- monoclinic Nb6C5, dilute Co solute: r²SCAN (remark: it replaces Nb) heat of solution ΔH_sol at the solubility limit 1.95 eV, volume difference relative to the pure host -1.9 Å³ per solute atom, magnetic moment of the solute atom 1.7 μB
- ScNbB4 (Immm, no. 71), dilute Y solute: r²SCAN (remark: it replaces Sc) heat of solution ΔH_sol at the solubility limit 0.27 eV, volume difference relative to the pure host 5.8 Å³ per solute atom
- η-Ta2N3, dilute Al solute: r²SCAN (remark: it replaces Ta) heat of solution ΔH_sol at the solubility limit 2.05 eV, volume difference relative to the pure host -2.1 Å³ per solute atom
- L12 Pt3Ag (Pm-3m), dilute Sn solute: r²SCAN (remark: it replaces Ag) heat of solution ΔH_sol at the solubility limit 0.03 eV, volume difference relative to the pure host 2.6 Å³ per solute atom